Simulation summary

TaW2Ti (Imm2) by DFT-LDA -> cell volume V (8 atoms) 126.7 Å³
full-Heusler Fe2TiGe (Fm-3m, no. 225) by r²SCAN+rVV10 -> volume of the unit cell 187.2 Å³, number of formula units Z 4
AgAl5S8 (Pmma, no. 51) by r²SCAN+rVV10 -> unit cell volume (Z = 2) 513.5 Å³, volume per atom 18.34 Å³
Pt3PdNi4 (Pmm2, no. 25) by PET-OMat-S (machine-learned potential) -> cell volume 106.8 Å³, number of atoms in the cell 8
Li2Y4NiO8 (C2/m, no. 12) by r²SCAN+rVV10 -> conventional cell volume (Z = 2) 371.4 Å³, volume per atom 12.38 Å³
In2Sc2AlN5 (R3m, no. 160) by BEEF-vdW -> cell volume (hexagonal axes, 30 atoms) 347.0 Å³
LiNbO2F2 (I-4m2, no. 119) by r²SCAN+rVV10 -> unit cell volume (Z = 2) 142.6 Å³
TiNiPd2 (P4/mmm, no. 123) by optB86b-vdW -> conventional cell volume 54.82 Å³, number of atoms in the cell 4
KCrCl2F (P4/mmm, no. 123) by r²SCAN+U -> volume of the conventional unit cell 104.9 Å³, number of atoms in the cell 5
half-Heusler ZrIrAs (F-43m, no. 216) by r2SCAN meta-GGA -> cell volume V 229.6 Å³, number of atoms in the cell 12
CaFeAgSi2 (I-4m2, no. 119) by DFT (PBEsol) (remark: not the ground state) -> unit cell volume (10 atoms) 168.6 Å³
calcite-type InBO3 by r2SCAN meta-GGA -> unit-cell volume (hexagonal axes) 314.7 Å³, number of atoms in the cell 30
Mo3S7Cl4 (P2_1/c, no. 14) by r²SCAN+rVV10 -> unit cell volume (Z = 4) 1322 Å³
La2InGa (P4/mmm) by r²SCAN+D3(BJ) -> unit cell volume 113.2 Å³, number of formula units Z 1, volume per atom 28.30 Å³
In3GaSb3As (Pm, no. 6) by HSE06 hybrid DFT -> unit cell volume 267.9 Å³, number of formula units Z 1
LaTi2RuO6 (Cm) by SevenNet-l3i5 (machine-learned potential) (remark: doubtful) -> unit cell volume (20 atoms) 241.6 Å³
Ni2CuBi4 (Cmcm, no. 63) by r²SCAN+rVV10 -> volume of the conventional unit cell 635.9 Å³, number of atoms in the cell 28, volume per atom 22.71 Å³
Na2NiIn2O5 (R3m) by r²SCAN+U -> unit-cell volume (hexagonal axes, 30 atoms) 354.3 Å³
TiZrSe2Te2 (Pm, no. 6) by optB88-vdW -> unit cell volume 163.7 Å³, number of atoms in the cell 6
SnSi5Ge5C (Cm) by PET-OMat-S (machine-learned potential) -> unit-cell volume 498.0 Å³, number of formula units Z 2
CdCuO2 (I-42d, no. 122) by r2SCAN meta-GGA -> cell volume V (16 atoms) 219.3 Å³
CsPtGe3 (I4mm) by DFT (PBEsol) -> volume of the conventional unit cell (Z = 2) 221.8 Å³
CaCu2Sn2 (Cmcm, no. 63) by r²SCAN-L -> cell volume V (Z = 4) 433.8 Å³, volume per atom 21.69 Å³
W2Ti2SeSTe6 (Pm, no. 6) by rev-vdW-DF2 -> volume of the conventional unit cell (12 atoms) 298.1 Å³